{"compound": "Ba4HfRu3O12", "space_group": "#166", "method": "DFT-r2SCAN", "vibrational entropy (50 K) [J/(mol K)]": 46, "vibrational entropy (100 K) [J/(mol K)]": 144, "vibrational entropy (200 K) [J/(mol K)]": 330, "vibrational entropy (298 K) [J/(mol K)]": 480, "vibrational entropy (600 K) [J/(mol K)]": 790, "vibrational entropy (1000 K) [J/(mol K)]": 1036}
{"compound": "LaY2Cu3", "space_group": "#123", "method": "DFT-r2SCAN", "energy above hull [meV/atom]": 35, "cohesive energy [eV/atom]": 4.16, "states at Fermi level [per eV per atom]": 0.67, "unenhanced Sommerfeld coefficient [mJ/(mol K²)]": 9.48, "density [g/cm³]": 6.43}
{"compound": "Mo2Co", "space_group": "#140", "method": "PBEsol+DMFT", "electronic heat capacity coefficient γ [mJ/(mol K²)]": 9.738}
{"compound": "Ti5Os2", "space_group": "R-3m", "method": "DFT-r2SCAN", "energy above hull [meV/atom]": 0.0, "cohesive energy [eV/atom]": 6.17, "states at Fermi level [per eV per atom]": 0.68, "unenhanced Sommerfeld coefficient [mJ/(mol K²)]": 11.27, "density [g/cm³]": 9.49, "formation energy with spin-orbit coupling [eV/atom]": -0.502}
{"compound": "Hg2Mo2O7", "space_group": "#2", "method": "DFT-r2SCAN", "isochoric heat capacity (50 K) [J/(mol K)]": 60, "isochoric heat capacity (100 K) [J/(mol K)]": 113, "isochoric heat capacity (200 K) [J/(mol K)]": 178, "isochoric heat capacity (298 K) [J/(mol K)]": 212, "isochoric heat capacity (600 K) [J/(mol K)]": 253, "isochoric heat capacity (1000 K) [J/(mol K)]": 266}
{"compound": "VNiCuZn", "space_group": "#99", "method": "DFT-r2SCAN", "energy above hull [meV/atom]": 53, "cohesive energy [eV/atom]": 3.79, "states at Fermi level [per eV per atom]": 0.63, "unenhanced Sommerfeld coefficient [mJ/(mol K²)]": 5.96, "density [g/cm³]": 8.18}
{"compound": "triclinic NiV2O6", "method": "harmonic phonons (r2SCAN+U, with PBEsol+U's Born charges)", "ratio of the lowest phonon gap's upper edge to its lower (1 if there is no gap) by r2SCAN+U": 1.01, "zero-point energy by r2SCAN+U [meV per atom]": 76.7, "vibrational entropy at 298 K by r2SCAN+U [J/(mol K)]": 151.2, "harmonic heat capacity at 298 K by r2SCAN+U [J/(mol K)]": 161.1}
{"compound": "V3WMo3", "space_group": "P21/m", "method": "DFT-r2SCAN", "energy above hull [meV/atom]": 19, "cohesive energy [eV/atom]": 5.66, "states at Fermi level [per eV per atom]": 0.57, "unenhanced Sommerfeld coefficient [mJ/(mol K²)]": 9.38, "density [g/cm³]": 10.16, "formation energy with spin-orbit coupling [eV/atom]": -0.101}
{"compound": "inverse Heusler Mn2RhGa", "method": "DFT-r2SCAN", "energy above hull [meV/atom]": 4, "cohesive energy [eV/atom]": 4.11, "states at Fermi level [per eV per atom]": 0.55, "unenhanced Sommerfeld coefficient [mJ/(mol K²)]": 5.16, "density [g/cm³]": 8.43}
{"compound": "MgIn6WO12", "space_group": "P-1", "method": "r2SCAN+U", "vibrational entropy (50 K) [J/(mol K)]": 26, "vibrational entropy (100 K) [J/(mol K)]": 98, "vibrational entropy (200 K) [J/(mol K)]": 262, "vibrational entropy (298 K) [J/(mol K)]": 404, "vibrational entropy (600 K) [J/(mol K)]": 710, "vibrational entropy (1000 K) [J/(mol K)]": 954}
{"compound": "VMoSn3Te10", "space_group": "#8", "method": "PBEsol+DMFT", "electronic heat capacity coefficient γ [mJ/(mol K²)]": 35.33}
{"compound": "D019 YMg3", "method": "DFT-PBEsol", "entropy at 298.15 K [J/(mol K)]": 134.48}
{"compound": "Ti4CrBi2", "space_group": "I4/mcm", "method": "DFT-r2SCAN", "energy above hull [meV/atom]": 0.0, "cohesive energy [eV/atom]": 4.05, "states at Fermi level [per eV per atom]": 0.25, "unenhanced Sommerfeld coefficient [mJ/(mol K²)]": 4.06, "density [g/cm³]": 7.77, "formation energy with spin-orbit coupling [eV/atom]": -0.202}
{"compound": "TiNiRh2", "space_group": "#123", "method": "DFT-r2SCAN", "energy above hull [meV/atom]": 3, "cohesive energy [eV/atom]": 5.67, "states at Fermi level [per eV per atom]": 0.79, "unenhanced Sommerfeld coefficient [mJ/(mol K²)]": 7.48, "density [g/cm³]": 9.87}
{"compound": "BaPd2SnBi", "space_group": "P21/m", "method": "r2SCAN+rVV10", "energy above hull [meV/atom]": 33, "cohesive energy [eV/atom]": 4.17, "states at Fermi level [per eV per atom]": 0.41, "unenhanced Sommerfeld coefficient [mJ/(mol K²)]": 4.80, "density [g/cm³]": 8.97, "formation energy with spin-orbit coupling [eV/atom]": -0.733}
{"compound": "BaSrAuBi", "space_group": "#216", "method": "PET-OMAD-S (machine-learned potential)", "lowest optical phonon at the zone centre (negative if imaginary) [cm⁻¹]": 33.91, "mean linear thermal expansion coefficient at 300 K [10⁻⁶/K]": 25.15, "mean Grüneisen parameter at 300 K": 2.134, "heat capacity at constant pressure at 300 K [J/(mol K)]": 103.52, "entropy at 298.15 K [J/(mol K)]": 227.64}